DFT results

GaB₃N₃As in P3m1, No. 156 by PBEsol => unit cell volume (Z = 1) 72.82 Å³